Formula; Symmetry; Theory; Result
CaVO₂; R3̄m; DFT-r2SCAN; "unit cell volume (hexagonal axes) 137.5 Å³; number of formula units Z 3"
Li₃Al₂; R3̄m; MACE-MPA-0 (a learned potential that was trained on PBE), at its own relaxed structure and not DFT's; "unit cell volume (hexagonal axes, Z = 3) 238.8 Å³; volume per atom 15.92 Å³"
ZnSbP; I2₁2₁2₁; DFT-HSE06; "unit cell volume 273.0 Å³; number of formula units Z 4"
Cs₂NaLiZn₂Se₄; C222; WC; "unit cell volume 525.0 Å³; number of formula units Z 2; volume per atom 26.25 Å³"
TaSi₂C₃; P3m1; MACE-MPA-0 (machine-learned potential); "unit cell volume (Z = 1) 70.94 Å³; volume per atom 11.82 Å³"
HfMo₂CN₂; I4mm; MACE-MPA-0 (machine-learned potential); "unit cell volume 132.2 Å³; number of atoms in the cell 12"
BaFeIO6; P312; DFT-r2SCAN; unit cell volume (9 atoms) 136.6 Å³
CsNa₂Bi; Pmmn; optB88-vdW; unit cell volume (Z = 2) 321.0 Å³
CaPd2Ga3; P6/mmm; HSE12+SOC; "unit cell volume 107.2 Å³; number of formula units Z 1; volume per atom 17.86 Å³"
LaScAg2; P4/mmm; DFT-r2SCAN; unit cell volume (Z = 1) 93.20 Å³
Mg3Hg5O8; Pm; DFT-PBE; "unit cell volume 251.9 Å³; number of atoms in the cell 16"
Au₂Bi; Fd3̄m; DFT-PBE; "unit cell volume (24 atoms) 526.5 Å³; volume per atom 21.94 Å³"
LaYO₃; P3m1; DFT-PBEsol; "unit cell volume 219.1 Å³; number of formula units Z 3"
Pb₃SnSeTe₃; P4/mmm; optB88-vdW; unit cell volume (8 atoms) 277.3 Å³
Pt₅Au; P4/mmm; PET-OMAD-S (machine-learned potential); "unit cell volume 91.84 Å³; number of formula units Z 1"
Pb₃BiV₃O₁₂; Cc; DFT-PBEsol; unit cell volume (76 atoms) 1243 Å³
Nb₂Pt₃; I4/mmm; PET-OMat-S (machine-learned potential); "unit cell volume 163.4 Å³; number of atoms in the cell 10"
Na2ZnGe2Se6; I4/mcm; r²SCAN0; unit cell volume (Z = 4) 1162 Å³
Y₂MnRe₃Al₄C₂; Fmmm; MACE-MPA-0 (machine-learned potential); "unit cell volume 739.9 Å³; number of formula units Z 4"
HgCl; I4/mmm; B3LYP; unit cell volume (8 atoms) 268.3 Å³
cubic Cu₂Te; -; PET-OMat-S (machine-learned potential); "unit cell volume 232.5 Å³; number of atoms in the cell 12"
FeB-type HfSi; -; SevenNet-l3i5 (machine-learned potential); "unit cell volume 137.3 Å³; number of atoms in the cell 8"
PbCl₂; Fm3̄m; DFT-r2SCAN; "unit cell volume 343.8 Å³; number of formula units Z 4"
Ta₂C; P6₃mc; DFT-r2SCAN; unit cell volume (6 atoms) 83.28 Å³